Simulation summary

[r²SCAN+rVV10] In2SbSe2 [R-3m, rhombohedral]: E_form of the lowest-energy stoichiometric antisite pair = 2.80 eV
[r²SCAN+rVV10] wurtzite-stannite SnHgAg2Se4: E_form of the lowest-energy stoichiometric antisite pair = 0.13 eV
[r2SCAN] Sc3Mn4Al4 [Immm], elements: metals: E_form of the lowest-energy stoichiometric antisite pair = 0.30 eV
[r2SCAN] Co2VSi (cobalt vanadium silicide) [Fm-3m, cubic], elements: metals: E_form of the lowest-energy stoichiometric antisite pair = 0.84 eV
[r2SCAN] FeCo3Al2 [P-3m1], elements: metals: E_form of the lowest-energy stoichiometric antisite pair = 0.18 eV
[r²SCAN+rVV10] In3Te4 (indium telluride) [R-3m, rhombohedral]: E_form of the lowest-energy stoichiometric antisite pair = 1.77 eV